First-principles data

Crystal & Symmetry & Functional & Conventional cell volume [Å³] & Number of atoms in the cell \\
\hline
chalcopyrite GaAlAs2 & I-42d & r2SCAN & 365.1 & 16 \\